Calculated properties

r2SCAN+rVV10 run on Ba2N2S [C2/c] finished: unit-cell volume = 483.8 Å³, number of atoms in the cell = 20
r²SCAN run on MgPt5 [Cmmm] finished: unit cell volume (12 atoms) = 182.4 Å³
r²SCAN run on PbMg8Si7F48 [R-3] finished: unit cell volume (hexagonal axes) = 2294 Å³, number of formula units Z = 3
r²SCAN run on ScHfIrGa [P4mm] finished: unit-cell volume (Z = 1) = 71.12 Å³